Within DFT-r2SCAN, CrFeIr2 (Pmm2) is found to have a shear modulus of 114 GPa, a modulus of elasticity in tension of 293 GPa, a Poisson's ratio of 0.28, a crystallographic density D_x of 15.3 g/cm³, a K of 222 GPa and an A_U of 0.73.

La(HCO2)3 (R3m) was studied in DFT-r2SCAN, where its shear modulus equals 27.9 GPa, its modulus of elasticity in tension equals 74.4 GPa, its Poisson's ratio equals 0.34, its crystallographic density D_x equals 3.28 g/cm³, its K equals 75.4 GPa and its A_U equals 0.53.

dolomite-type MgCdC2O6 was studied in r2SCAN+rVV10, where its shear modulus equals 53 GPa and its modulus of elasticity in tension equals 139 GPa.

Within r2SCAN+rVV10, InY6Se5 (C2/m) is found to have a shear modulus of 44.7 GPa, a modulus of elasticity in tension of 112 GPa, a Poisson's ratio of 0.26, a crystallographic density D_x of 5.84 g/cm³, a K of 76.4 GPa and an A_U of 1.5.

InMg2Ge (P21/m) was studied in DFT-r2SCAN, where its shear modulus equals 22.5 GPa, its modulus of elasticity in tension equals 58.7 GPa, its Poisson's ratio equals 0.31, its crystallographic density D_x equals 4.57 g/cm³, its K equals 49.8 GPa and its A_U equals 0.70.

Within DFT-r2SCAN, CaNi4Si2 (P42/mnm) is found to have a shear modulus of 74.5 GPa, a modulus of elasticity in tension of 192 GPa, a Poisson's ratio of 0.29, a crystallographic density D_x of 5.95 g/cm³, a K of 151 GPa and an A_U of 0.74.

Within r2SCAN+rVV10, LiBa3Zn2Si3 (P-62m) is found to have a shear modulus of 25 GPa and a modulus of elasticity in tension of 64 GPa.

LaMgCu (C2/m) was studied in DFT-r2SCAN, where its shear modulus equals 19.8 GPa, its modulus of elasticity in tension equals 52.0 GPa, its Poisson's ratio equals 0.31, its crystallographic density D_x equals 5.10 g/cm³, its K equals 45.1 GPa and its A_U equals 1.3.

Within r2SCAN+rVV10, MnP-type ZrTe (Pnma) is found to have a shear modulus of 51.2 GPa and a modulus of elasticity in tension of 130 GPa.

Within DFT-r2SCAN, Fe3Ge2 (P-6m2) is found to have a shear modulus of 54 GPa.

Within DFT-r2SCAN, Zr2NiAs (P21/m) is found to have a shear modulus of 82 GPa and a modulus of elasticity in tension of 208 GPa.

GaAuLi2 (F-43m) was studied in DFT-r2SCAN, where its shear modulus equals 32.1 GPa, its modulus of elasticity in tension equals 83.5 GPa, its Poisson's ratio equals 0.30, its crystallographic density D_x equals 7.93 g/cm³, its K equals 69.4 GPa and its A_U equals 3.4.